{"compound": "NaSbSe2", "space_group": "C2/c", "method": "r²SCAN", "density [g/cm³]": 4.59, "energy above competing phases [meV/atom]": -57, "cohesive energy [eV/atom]": 2.93, "observed": "NaSbSe2 (β, NaCl type, high-temperature modification, Fm-3m): density 4.68 g/cm³ (directly measured, not X-ray density)"}
{"compound": "Fe₂MnLiO₄", "space_group": "P1̄", "method": "r2SCAN+U", "density [g/cm³]": 4.94, "energy above competing phases [meV/atom]": 36}
{"compound": "GaInCa", "space_group": "P6₃/mmc", "system": "non-spin-polarized", "method": "r²SCAN", "density [g/cm³]": 5.07, "cohesive energy [eV/atom]": 2.94, "states at Fermi level [per eV per atom]": 0.40}
{"compound": "V₄LiO₅", "space_group": "I4/m", "method": "r2SCAN+U", "density [g/cm³]": 5.08, "energy above competing phases [meV/atom]": 2, "states at Fermi level [per eV per atom]": 0.40}